ordered Sc0.625Ga0.375N (P4mm) by PET-MAD-S 1.6 (machine-learned potential) -> unit-cell volume (16 atoms) 170.7 Å³, volume per atom 10.67 Å³